Simulation summary

Q: What does DFT-r2SCAN give for Fe3Co6Ni2Pd4 (#8) (remark: doubtful: it includes the strain energy of another functional's geometry)?
A: The enthalpy of mixing ΔH_mix from the R3m end members FeCo2Ni2 and FeCo2Pd2 is 23.17 meV/atom.